Simulation summary

r²SCAN with HSE06 band edges predicts that a NbCr2 contact to Si(111) (remark: this method failed its lab check) has a ΦBn of 0.41 eV and a ΦBp of 0.71 eV.